Simulation summary

When Zr5Nb2 (I4/mmm) is calculated with r²SCAN, the energy above hull (E_hull) is 69 meV atom⁻¹, the cohesive energy Ec is 5.83 eV atom⁻¹, the DOS at EF is 1.44 per eV per atom, the bare Sommerfeld coefficient is 23.80 mJ/(mol K²) and the volumetric mass density is 6.99 g/cm³.

When CuSn with Sb on 5 of 10 Sn sites is calculated with r²SCAN, the volume change vs. the unreacted elements is -7.35 %, the formation energy is -0.0188 eV/atom and the energy relative to the lowest-energy decomposition products is 0.0072 eV/atom.

We ran r2SCAN+rVV10 on In3Se2 (No. 166) and found that its energy above hull (E_hull) is 40 meV atom⁻¹, its cohesive energy Ec is 3.15 eV atom⁻¹, its DOS at EF is 0.24 per eV per atom, its bare Sommerfeld coefficient is 2.80 mJ/(mol K²) and its volumetric mass density is 6.33 g/cm³.

When AuGe3Te4 (No. 38) is calculated with r2SCAN+rVV10, the energy above hull (E_hull) is 67 meV atom⁻¹, the cohesive energy Ec is 3.26 eV atom⁻¹, the DOS at EF is 0.32 per eV per atom, the bare Sommerfeld coefficient is 6.08 mJ/(mol K²), the volumetric mass density is 7.66 g/cm³ and the E_form (SOC) is 0.006 eV atom⁻¹.

When TiZn (No. 123) is calculated with PBEsol+DMFT, the Sommerfeld coefficient is 7.382 mJ/(mol K²).

When CoInF5 (No. 15) is calculated with r2SCAN+U, the phonon entropy Sph(50 K) is 16.1 J/(mol K), the phonon entropy Sph(100 K) is 54.6 J/(mol K), the phonon entropy Sph(200 K) is 127.4 J/(mol K), the phonon entropy Sph(298 K) is 183.4 J/(mol K), the phonon entropy Sph(600 K) is 295.4 J/(mol K) and the phonon entropy Sph(1000 K) is 382.2 J/(mol K).

We ran r2SCAN+rVV10 on YSc6Te8 (No. 225) and found that its energy above hull (E_hull) is 47 meV atom⁻¹, its cohesive energy Ec is 4.72 eV atom⁻¹, its DOS at EF is 0.54 per eV per atom, its bare Sommerfeld coefficient is 19.2 mJ/(mol K²), its volumetric mass density is 5.70 g/cm³ and its E_form (SOC) is -1.399 eV atom⁻¹.

When PtIrCu2 (No. 225) (same cell size and shape as PtAgCu2) is calculated with PBEsol+DMFT, the Sommerfeld coefficient is 16.132 mJ/(mol K²).

When AgAu4Zn10 (R-3m) is calculated with r²SCAN, the energy above hull (E_hull) is 77 meV atom⁻¹, the cohesive energy Ec is 2.19 eV atom⁻¹, the DOS at EF is 0.30 per eV per atom, the bare Sommerfeld coefficient is 10.6 mJ/(mol K²), the volumetric mass density is 9.53 g/cm³ and the E_form (SOC) is -0.113 eV atom⁻¹.

We ran r²SCAN on Zr4Rh2N (Fd-3m) and found that its energy above hull (E_hull) is 0.0 meV atom⁻¹, its cohesive energy Ec is 6.60 eV atom⁻¹, its DOS at EF is 0.88 per eV per atom, its bare Sommerfeld coefficient is 14.56 mJ/(mol K²) and its volumetric mass density is 8.16 g/cm³.

When ZnSn2F6 (No. 14) is calculated with r²SCAN, the Cv (T = 50 K) is 64.8 J/(mol K), the Cv (T = 100 K) is 117.0 J/(mol K), the Cv (T = 200 K) is 176.4 J/(mol K), the Cv (T = 298 K) is 198.9 J/(mol K), the Cv (T = 600 K) is 217.8 J/(mol K) and the Cv (T = 1000 K) is 222.3 J/(mol K).

We ran r²SCAN on antiferroelectric NaCN (Pmmn) and found that its phonon entropy Sph(50 K) is 7.2 J/(mol K), its phonon entropy Sph(100 K) is 27.6 J/(mol K), its phonon entropy Sph(200 K) is 63.3 J/(mol K), its phonon entropy Sph(298 K) is 87.6 J/(mol K), its phonon entropy Sph(600 K) is 132.9 J/(mol K) and its phonon entropy Sph(1000 K) is 168.0 J/(mol K). As measured, NaCN (Fm-3m) has a standard entropy of 116 J/(mol K) (298 K).

We ran PBEsol+DMFT on CoRh3Bi4P4 (No. 1) and found that its Sommerfeld coefficient is 4.09 mJ/(mol K²).

We ran r²SCAN on Er2CoGa8 (No. 123) and found that its energy above hull (E_hull) is 6 meV atom⁻¹, its DOS at EF is 0.32 per eV per atom, its bare Sommerfeld coefficient is 8.4 mJ/(mol K²) and its volumetric mass density is 8.29 g/cm³.

When Ti4NbSiSb2 (No. 140) is calculated with r²SCAN, the energy above hull (E_hull) is 24 meV atom⁻¹, the cohesive energy Ec is 5.00 eV atom⁻¹, the DOS at EF is 0.77 per eV per atom, the bare Sommerfeld coefficient is 14.48 mJ/(mol K²), the volumetric mass density is 6.59 g/cm³ and the E_form (SOC) is -0.637 eV atom⁻¹.

We ran r²SCAN on Pd2GeSb (No. 26) and found that its energy above hull (E_hull) is 73 meV atom⁻¹, its cohesive energy Ec is 4.01 eV atom⁻¹, its DOS at EF is 0.41 per eV per atom, its bare Sommerfeld coefficient is 3.84 mJ/(mol K²), its volumetric mass density is 9.13 g/cm³ and its E_form (SOC) is -0.351 eV atom⁻¹.